Simulation summary

When ScTiFeCo [#216] is calculated with r2SCAN, the elastic stiffness C11 is 253 GPa, the elastic stiffness C12 is 59.8 GPa and the elastic stiffness C44 is 60.8 GPa.